At the VASP (PBE) level, Zr-doped Cu (dilute limit, −0.5 GPa, 400 °C) (remark: positive pressure is hydrostatic tension) shows an exchange barrier of 0.150 eV, a solute's relaxation volume of 12.9 Å³ and an attempt frequency of 4.64 THz.